Crystal, Functional, Minimum atom–atom distance between film and substrate [angstrom]
film of trigonal GeO2 (10-11) on X1-La2SiO5 (100), r²SCAN+rVV10, 1.75